Computed values

lanthanum rhodium telluride LaRhTe (P3m1) by r²SCAN -> cell volume (18 atoms) 451.8 Å³
tungsten rhodium phosphide W3RhP2 (Imm2) by r2SCAN+rVV10 -> volume of the unit cell (Z = 4) 350.9 Å³, volume per atom 14.62 Å³
BaPd5 (P6/mmm) by r²SCAN -> unit cell volume 116.0 Å³, number of atoms in the cell 6
Sr3CaCuCo3O12 (Pm) by r2SCAN+U -> unit-cell volume (Z = 2) 443.2 Å³, volume per atom 11.08 Å³
gallium aluminum antimonide Ga2AlSb3 (P3m1) by PBEsol -> cell volume (6 atoms) 172.9 Å³
yttrium hafnium zirconium antimonide Y2HfZrSb2 (Immm) by SevenNet-0 (machine-learned potential) -> unit-cell volume 303.9 Å³, number of formula units Z 2
Mg-Ti-Au-Zn compound MgTiAuZn (F-43m) by MS2 -> volume of the conventional unit cell (Z = 4) 260.8 Å³
ordered Ga0.5Al0.5Sb (Cm) by PBE+D3(BJ) -> conventional cell volume (8 atoms) 233.0 Å³, volume per atom 29.12 Å³